{"compound": "KCrSCl2", "space_group": "P4/mmm", "method": "r2SCAN+rVV10", "unit cell volume (Z = 1) [Å³]": 112.0}
{"compound": "CrTiC2", "space_group": "R-3m", "method": "PBE", "remark": "doubtful", "unit cell volume (hexagonal axes) [Å³]": 110.4, "number of formula units Z": 3}
{"compound": "ZrNbFe2 intermetallic", "space_group": "P4/mmm", "method": "PBEsol", "unit cell volume (Z = 1) [Å³]": 58.42}
{"compound": "sodium mercury iodide Na2HgI4", "space_group": "P-4m2", "method": "HSE06", "unit cell volume (Z = 1) [Å³]": 281.8}
{"compound": "Mg2Hg4Se5S", "space_group": "P1", "method": "PBEsol", "unit cell volume [Å³]": 327.5, "number of formula units Z": 1, "volume per atom [Å³]": 27.29}
{"compound": "WCo5Pt6", "space_group": "Cmmm", "method": "r2SCAN", "unit cell volume [Å³]": 329.1, "number of formula units Z": 2}
{"compound": "ZrRh5Zn2", "space_group": "I4/mmm", "method": "r2SCAN", "unit cell volume (Z = 2) [Å³]": 228.6}
{"compound": "sodium chloride (NaCl)", "method": "r2SCAN+rVV10", "unit cell volume (8 atoms) [Å³]": 172.6, "volume per atom [Å³]": 21.57}